Simulation summary

Task: estimate the LDA (VWN) result for VSn2S6 in C2/m.
Answer: net magnetic moment μ 0.10 Bohr magnetons per atom

Q: What does r2SCAN+rVV10 give for monoclinic Co(C$_{10}$H$_8$N$_2$)(C$_2$O$_4$) in No. 5?
A: The net magnetic moment μ is 0.00 Bohr magnetons per atom.

Task: estimate the DFT-r2SCAN result for Ca2CuCoN2 in Pmmm.
Answer: net magnetic moment μ 0.00 Bohr magnetons per atom

Task: estimate the DFT-r2SCAN result for Ce2Pd4CuGa3 in P-4m2.
Answer: net magnetic moment μ 0.22 Bohr magnetons per atom

Q: What does DFT-r2SCAN give for orthorhombic Au$_2$SiO$_3$ in No. 19?
A: The net magnetic moment μ is 0.00 Bohr magnetons per atom.

Task: estimate the DFT-r2SCAN result for tetragonal CaLa$_4$Zn in No. 123.
Answer: net magnetic moment μ 0.00 Bohr magnetons per atom

Task: estimate the DFT-r2SCAN result for cubic Al$_6$Am$_4$PoO$_{12}$ in No. 217.
Answer: net magnetic moment μ 1.22 Bohr magnetons per atom

Q: What does AM05 give for HfFeAg4 in F-43m?
A: The net magnetic moment μ is 0.35 Bohr magnetons per atom.

Q: What does r2SCAN+D4 give for orthorhombic AuGeTe in No. 31?
A: The net magnetic moment μ is 0.00 Bohr magnetons per atom.

Q: What does DFT-r2SCAN give for rhombohedral Hf$_2$MoCr$_3$ in No. 166?
A: The net magnetic moment μ is 0.00 Bohr magnetons per atom.

Q: What does r2SCAN+U give for orthorhombic FePdPtTiO$_6$ in No. 66?
A: The net magnetic moment μ is 0.00 Bohr magnetons per atom.

Q: What does r2SCAN+rVV10 give for cubic K$_3$TaSe$_4$ in No. 217?
A: The net magnetic moment μ is 0.00 Bohr magnetons per atom.

Task: estimate the DFT-r2SCAN result for KPd2O3 in R-3m.
Answer: net magnetic moment μ 0.00 Bohr magnetons per atom

Task: estimate the DFT-r2SCAN result for hexagonal Cr$_2$ZnC in No. 194.
Answer: net magnetic moment μ 0.00 Bohr magnetons per atom

Task: estimate the DFT-r2SCAN result for orthorhombic Ti$_8$IrSn$_2$ in No. 71.
Answer: net magnetic moment μ 0.00 Bohr magnetons per atom

Task: estimate the DFT-r2SCAN result for trigonal BiAlIrO$_6$ in No. 163.
Answer: net magnetic moment μ 0.00 Bohr magnetons per atom

Task: estimate the r2SCAN+U result for Ni5Nb3O12 in R3 (remark: the magnetic order is undecided).
Answer: net magnetic moment μ 0.05 Bohr magnetons per atom

Task: estimate the r2SCAN+U+rVV10 result for trigonal Co$_5$O$_8$ in No. 164 (remark: the magnetic order is undecided).
Answer: net magnetic moment μ 0.13 Bohr magnetons per atom

Q: What does DFT-r2SCAN give for Mg2Ni in I4/mmm?
A: The net magnetic moment μ is 0.11 Bohr magnetons per atom.

Task: estimate the DFT-r2SCAN result for tetragonal Hf$_2$CoRh in No. 123.
Answer: net magnetic moment μ 0.00 Bohr magnetons per atom

Task: estimate the r2SCAN+U result for Li2VCl4 in Cmmm.
Answer: net magnetic moment μ 0.00 Bohr magnetons per atom

Task: estimate the r2SCAN+U+rVV10 result for rhombohedral CdMnCl$_6$ in No. 166.
Answer: net magnetic moment μ 0.00 Bohr magnetons per atom

Q: What does vdW-DF-cx give for orthorhombic CrAlSe$_3$ in No. 36?
A: The net magnetic moment μ is 0.60 Bohr magnetons per atom.

Task: estimate the DFT-PBEsol result for cubic Fe$_{13}$Ge$_3$ in No. 221.
Answer: net magnetic moment μ 1.54 Bohr magnetons per atom